Calculated properties

HSE06 run on SbAsS3 (space group Pnma), (001) surface, ending in S over AsS, from the bulk band edges finished: surface electron affinity = 3.90 eV